Nb2W5 (R-3m, no. 166) by r2SCAN+SOC => volume of the unit cell (hexagonal axes, Z = 3) 344.8 Å³, volume per atom 16.42 Å³
Ba2SmCu3O6 (P4/mmm) by SevenNet-l3i5 (machine-learned potential) => volume of the unit cell (Z = 1) 185.9 Å³, volume per atom 15.49 Å³
ScHf (Pmmn, no. 59) by r²SCAN => volume of the unit cell 92.96 Å³, number of formula units Z 2
BaPd2Sb2 (I4/mmm, no. 139) by r2SCAN+rVV10 => volume of the unit cell 245.8 Å³, number of atoms in the cell 10
L1₀-ordered AgAu by r²SCAN => volume of the unit cell (2 atoms) 34.74 Å³
SiGe (Pmma, no. 51) by rSCAN => volume of the unit cell 85.66 Å³, number of atoms in the cell 4, volume per atom 21.41 Å³
NbAu3Zn2 (P4/mmm) by MACE-MPA-0 (machine-learned potential) => volume of the unit cell (Z = 1) 99.61 Å³
PbCu2S2 (P-3m1) by r2SCAN+rVV10 => volume of the unit cell (Z = 1) 92.20 Å³
Be2CdHgSe4 (I-42m, no. 121) by HSE => volume of the unit cell 360.0 Å³, number of formula units Z 2
PdHgS2 (P3m1, no. 156) by HSE (remark: doubtful: it relaxed to a cell whose proportions differ from the given one's by over 8%) => volume of the unit cell (Z = 1) 95.56 Å³, volume per atom 23.89 Å³
Sr4LiHgPd8Sb6 (I-42m) by PET-OMAD-S (machine-learned potential) => volume of the unit cell (40 atoms) 888.8 Å³, volume per atom 22.22 Å³
Cd3Zn5S4Se4 (P3m1, no. 156) by Stillinger-Weber (force field) => volume of the unit cell 368.3 Å³, number of formula units Z 1
SrW2S6 (C2/m) by GGA-PBEsol => volume of the unit cell (18 atoms) 415.5 Å³, volume per atom 23.08 Å³
Cd4SSeTe2 (P3m1, no. 156) by GGA-PBE => volume of the unit cell 253.3 Å³, number of atoms in the cell 8
Pt2PdFe3 (P3m1) by HSE12 => volume of the unit cell 85.09 Å³, number of formula units Z 1
Hf3TiO8 (P-4m2) by GGA-PBEsol => volume of the unit cell (12 atoms) 127.5 Å³
CdAu5Al (P4/mmm, no. 123) by r2SCAN+SOC => volume of the unit cell 126.2 Å³, number of atoms in the cell 7, volume per atom 18.03 Å³
Zn6AlGa3O12 (Pm, no. 6) by DFT-LDA => volume of the unit cell 236.3 Å³, number of formula units Z 1
MgTi2O4 (Cmcm, no. 63) by HISS (remark: doubtful: it relaxed to a cell whose proportions differ from the given one's by over 8%) => volume of the unit cell (28 atoms) 269.8 Å³
NiCuAl2 (P4/mmm) by GGA-PBEsol => volume of the unit cell 48.96 Å³, number of formula units Z 1
CrB-type CaSi (Cmcm) by r²SCAN => volume of the unit cell (Z = 4) 189.6 Å³, volume per atom 23.70 Å³
LiHfCuP2 (P3m1, no. 156) by r²SCAN => volume of the unit cell (5 atoms) 77.85 Å³, volume per atom 15.57 Å³
IrCuS3 (C2/m, no. 12) by SevenNet-l3i5 (machine-learned potential) => volume of the unit cell (20 atoms) 335.6 Å³
Cu3ScS3 (P-31m, no. 162) by HSE => volume of the unit cell 230.7 Å³, number of formula units Z 2
LiNbIrAl (F-43m, no. 216) by optPBE-vdW => volume of the unit cell 235.9 Å³, number of formula units Z 4, volume per atom 14.74 Å³
RbSnBr3 (R-3c, no. 167) by r2SCAN+D3(BJ)-ATM => volume of the unit cell (hexagonal axes) 1116 Å³, number of atoms in the cell 30
willemite-II Si3N4 by r2SCAN+D4 => volume of the unit cell (Z = 4) 265.7 Å³
Zr3PdNiCuAl3 (P-6, no. 174) by MACE-MPA-0 (machine-learned potential) => volume of the unit cell (Z = 1) 151.8 Å³, volume per atom 16.86 Å³
Li2CdSiS2Te2 (Fmm2) by r²SCAN => volume of the unit cell (32 atoms) 807.4 Å³, volume per atom 25.23 Å³
Ta2Ti5 (C2/m, no. 12) by GGA-PBEsol => volume of the unit cell 234.4 Å³, number of atoms in the cell 14
Sr2PdAgN (P4/mmm, no. 123) by GGA-PBEsol => volume of the unit cell (Z = 1) 108.9 Å³
fcc Au by r²SCAN => volume of the unit cell (4 atoms) 70.29 Å³